DFT results

Ta4Co5As5 (I-4), P on As's site, site 8g at 0.09 0.21 0.75 / r2SCAN with HSE06 band edges / unpaired electrons (charge +2) 0.00 / unpaired electrons (charge +1) 1 / unpaired electrons (charge 0) 0.00